According to PBEsol, CuEuSF (P4/nmm) has a volume of the conventional unit cell of 124.8 Å³, a number of atoms in the cell of 8 and a volume per atom of 15.60 Å³.
At the r2SCAN level, Ru$_{2}$LaKO$_{6}$ (I$\bar{4}$2m) shows a conventional cell volume of 242.7 Å³ and a number of atoms in the cell of 20.
According to r2SCAN, SnTi$_{4}$C$_{2}$S (P$\bar{6}$m2) has a cell volume of 109.4 Å³ and a number of atoms in the cell of 8.
According to rVV10, Ni2FeClBr5 (P3m1) has a conventional cell volume (9 atoms) of 211.7 Å³.
According to PET-MAD-S 1.6 (machine-learned potential), ZnHgS$_{2}$ (P3m1) has a volume of the conventional unit cell of 90.62 Å³ and a number of formula units Z of 1.
According to r2SCAN, Ta$_{4}$TiAlLa$_{4}$KO$_{20}$ (P$\bar{1}$) has a unit cell volume of 473.7 Å³ and a number of atoms in the cell of 31.
At the LDA level, ScAgLi2 (Fm-3m) shows a unit cell volume of 252.5 Å³ and a number of atoms in the cell of 16.
At the LDA level, WSTe (R3m) shows a cell volume V (hexagonal axes) of 183.2 Å³, a number of atoms in the cell of 9 and a volume per atom of 20.36 Å³.
According to PET-OMat-S (machine-learned potential), YScAlN3 (Imm2) has a volume of the conventional unit cell of 141.0 Å³, a number of atoms in the cell of 12 and a volume per atom of 11.75 Å³.
According to MACE-MPA-0 (machine-learned potential), FeHf$_{2}$Si (Amm2) has a volume of the conventional unit cell of 133.1 Å³, a number of formula units Z of 2 and a volume per atom of 16.64 Å³.
According to r2SCAN, antifluorite distrontium silicide has a cell volume V (Z = 4) of 444.6 Å³.
According to r2SCAN+rVV10, CuRh$_{2}$Sb (Fm$\bar{3}$m) has a unit cell volume of 231.5 Å³ and a number of formula units Z of 4.
At the SevenNet-0 (machine-learned potential) level, Ge$_{11}$C (Cm) shows a conventional cell volume of 507.6 Å³ and a number of atoms in the cell of 24.
According to MACE-MPA-0 (machine-learned potential), V3MoC4 (P4/mmm) has a unit-cell volume of 75.31 Å³, a number of formula units Z of 1 and a volume per atom of 9.414 Å³.
At the HSE06 level, In$_{5}$Hf$_{2}$Lu (Cmmm) shows a conventional cell volume (16 atoms) of 363.1 Å³.
According to SevenNet-0+D3(BJ) (machine-learned potential), SnHf$_{2}$GeO$_{8}$ (C222) has a cell volume V (24 atoms) of 317.6 Å³.
At the r2SCAN+U+rVV10 level, double perovskite ReNiSr$_{2}$O$_{6}$ shows a conventional cell volume (20 atoms) of 241.2 Å³ and a volume per atom of 12.06 Å³.
At the PBEsol level, Sn$_{2}$ZrHf$_{5}$Ge (Amm2) shows a cell volume of 373.7 Å³ and a number of atoms in the cell of 18.
At the r2SCAN level, AuCs$_{3}$S$_{2}$ (R$\bar{3}$c) shows a cell volume (hexagonal axes, Z = 6) of 1463 Å³.
At the PET-OMAD-S (machine-learned potential) level, SnSi$_{2}$Ge$_{3}$ (Pmn2$_{1}$) shows a unit cell volume (12 atoms) of 280.6 Å³.
According to LDA, wurtzite boron nitride has a cell volume (4 atoms) of 23.02 Å³.
At the PBEsol level, NiCoSi$_{4}$ (R$\bar{3}$m) shows a conventional cell volume (hexagonal axes, Z = 3) of 227.4 Å³ and a volume per atom of 12.63 Å³.
At the PBEsol level, TaMoRu3Pt3 (P-6m2) shows a unit-cell volume of 116.0 Å³ and a number of atoms in the cell of 8.
According to MACE-MPA-0 (machine-learned potential), Sc5IrNi4 (P4/mmm) has a unit-cell volume of 161.9 Å³ and a number of formula units Z of 1.
According to r2SCAN, Rh$_{2}$YLa$_{2}$ (P4/mbm) has a unit cell volume (Z = 2) of 251.6 Å³.
According to MACE-MPA-0 (machine-learned potential), rock-salt RbF (Fm-3m) has a volume of the unit cell of 187.1 Å³ and a number of atoms in the cell of 8.
According to r2SCAN+rVV10, Te (tellurium) (Pmma) has a unit cell volume (4 atoms) of 128.8 Å³.
At the r2SCAN level, Al$_{3}$Fe$_{2}$KTe$_{2}$ (P2/c) shows a unit-cell volume of 353.4 Å³ and a number of atoms in the cell of 16.
At the r2SCAN level, Si5C3 (P-43m) shows a unit cell volume of 100.1 Å³, a number of formula units Z of 1 and a volume per atom of 12.52 Å³.
According to PBE, Si (silicon) (P4$_{3}$2$_{1}$2) has a unit cell volume of 220.2 Å³ and a number of atoms in the cell of 12.
At the PET-OMat-S (machine-learned potential) level, Al$_{2}$GaBP$_{4}$ (R3m) shows a unit cell volume (hexagonal axes, Z = 3) of 445.1 Å³.
According to PW91, Mo (molybdenum) (Im$\bar{3}$m) has a volume of the unit cell (2 atoms) of 31.71 Å³.